Computed values

La2HfTiO7 (Ima2) / r2SCAN / unit-cell volume (44 atoms) 598.4 Å³
B2 AlRh (Pm-3m) / LDA / conventional cell volume 25.69 Å³ / number of atoms in the cell 2
AlGa2As2Sb (I-4m2) / PET-MAD-S 1.6 (machine-learned potential) / unit-cell volume (Z = 2) 297.4 Å³
Sr2MgO6H6 (P21/c) / r2SCAN / unit cell volume (Z = 2) 285.9 Å³ / volume per atom 9.530 Å³
brannerite V2CdO6 / r2SCAN / conventional cell volume (Z = 2) 214.6 Å³
NbCo2Cu (Fm-3m) / SCAN / conventional cell volume 193.0 Å³ / number of atoms in the cell 16
HgSnSbBi (R3m) / PBEsol / unit cell volume (hexagonal axes, 12 atoms) 436.3 Å³
Pd2Zr (Fddd) / PET-OMat-S (machine-learned potential) / unit cell volume 415.7 Å³ / number of formula units Z 8
MoTaB2 (Amm2) / r2SCAN / unit-cell volume (Z = 2) 86.00 Å³
CdLi2Sb (Fm-3m) / r2SCAN+rVV10 / volume of the unit cell (Z = 4) 304.5 Å³ / volume per atom 19.03 Å³
Ni5BaGe3 (Cmcm) / r2SCAN / volume of the conventional unit cell 558.7 Å³ / number of formula units Z 4 / volume per atom 15.52 Å³
wurtzite InSb / PBE0 / volume of the conventional unit cell 139.3 Å³ / number of atoms in the cell 4 / volume per atom 34.83 Å³